Computed values

1. YVS4 [I4_1/a, no. 88]: HSE lowest optical phonon at the zone centre (negative if imaginary) 70.98 cm⁻¹
2. Nb2Ta2CN3 [P3m1, no. 156]: GGA-PBEsol lowest optical phonon at the zone centre (negative if imaginary) 102.5 cm⁻¹, resistivity from phonons at 300 K (in the basal plane) 42.84 μΩ cm, resistivity from phonons at 300 K (along c) 353.9 μΩ cm, electron-phonon coupling constant λ 0.938, electrons' mean free path at 300 K 2.418 nm